Computed values

InGaO3 in R-3, carriers: electrons by PBEsol, with HSE06's band energies -> acoustic phonon contribution to electron resistivity (to the nearest 5%) 0.00 %, HSE06 electron DOS effective mass 0.23 mₑ